Calculated properties

Task: estimate the HSE06 result for MnCs2S2 [Ibam].
Answer: volume of the unit cell 669.8 Å³ and number of formula units Z 4

Task: estimate the PBEsol result for YF3 [Pm-3m].
Answer: unit cell volume 81.24 Å³ and number of atoms in the cell 4

Q: What does rev-vdW-DF2 give for Zr2NbSe3Te3 [P3m1]?
A: The unit-cell volume (Z = 1) is 234.4 Å³ and the volume per atom is 26.05 Å³.

Task: estimate the SevenNet-l3i5 (machine-learned potential) result for ZrNbGe2O8 [P-4m2].
Answer: cell volume V 133.1 Å³ and number of formula units Z 1

Q: What does PBEsol+U give for HfZnO3 [R3c]?
A: The unit cell volume (hexagonal axes) is 345.4 Å³ and the number of formula units Z is 6.

Task: estimate the r²SCAN result for SnHgBa [P-6m2].
Answer: unit-cell volume (3 atoms) 103.7 Å³

Task: estimate the r2SCAN+rVV10 result for Ti6BAs2 [P-62m].
Answer: conventional cell volume 132.0 Å³ and number of formula units Z 1

Task: estimate the GFN1-xTB (tight binding) result for SnSi2Ge [Cm].
Answer: cell volume 397.3 Å³ and number of formula units Z 4

Task: estimate the PET-OMat-S (machine-learned potential) result for Cu4Co3Hf3 [P3m1].
Answer: cell volume V 149.0 Å³, number of atoms in the cell 10 and volume per atom 14.90 Å³

Q: What does r²SCAN give for AlCaSiH [P3m1]?
A: The unit-cell volume is 69.76 Å³, the number of atoms in the cell is 4 and the volume per atom is 17.44 Å³.

Q: What does r2SCAN+rVV10 give for TiPSe [Immm]?
A: The unit cell volume (Z = 4) is 198.0 Å³ and the volume per atom is 16.50 Å³.

Q: What does optB86b-vdW give for Au2Ag2La [Immm]?
A: The unit-cell volume is 214.4 Å³, the number of formula units Z is 2 and the volume per atom is 21.44 Å³.

Task: estimate the PET-MAD-S 1.6 (machine-learned potential) result for Al6PtSr [P4/mmm].
Answer: volume of the conventional unit cell (Z = 1) 159.7 Å³ and volume per atom 19.97 Å³

Task: estimate the r2SCAN+U result for FeMgF6 [C2].
Answer: volume of the conventional unit cell 181.1 Å³ and number of formula units Z 2

Q: What does SCAN give for alpha-WC?
A: The unit cell volume is 20.54 Å³ and the number of atoms in the cell is 2.

Q: What does HSE06+D3(BJ) give for Pt2SnSe6 [P-3m1]?
A: The volume of the unit cell (Z = 1) is 189.2 Å³.